First-principles data

YTa2Si2 (P4/mbm)
functional: PBE
total magnetic moment per atom: 0.00 μB per atom

system of composition (HF)₂(HCl)₂(H₂S)
functional: counterpoise-corrected MP2/CBS with CCSD(T) correction for pairs
relative non-additivity ΔE_nonadd/ΔE_int: 32.7 %
binding energy of the most weakly bound molecule: 18.4 kJ mol⁻¹

In₂AlN₃ (P-3m1), +2.4% uniaxial strain along [0001], other dimensions held
functional: PET-MAD-S 1.6 (machine-learned potential)
ΔE vs. the undeformed cell: 8.677 meV per atom
tension-positive uniaxial stress: 10.27 GPa

BaTiO₃ (P4/mbm)
functional: r2SCAN
total magnetic moment per atom: 0.00 μB per atom

sphalerite (ZnS)
functional: PBE
calculated E_gap: 2.02 eV
lab value: band gap = 3.68 eV (zincblende, 300 K)

theta-TaN (P-6m2), +2.25% uniaxial strain along [1-100]
functional: r2SCAN
minimum optical phonon frequency ω_min at the Γ point (imaginary modes negative): 504.9 1/cm

RuTaAl₂ (I4/mmm), on the lattice of TiTaAl2
functional: PET-OMAD-S (machine-learned potential)
minimum optical phonon frequency ω_min at the Γ point (imaginary modes negative): 61.32 1/cm

Tl₂NiAlF₇ (Imma)
functional: r2SCAN
total magnetic moment per atom: 0.00 μB per atom